SnGe7Pb4 (space group P3m1)
functional: DFT (r2SCAN)
conventional cell volume: 356.8 Å³
number of formula units Z: 1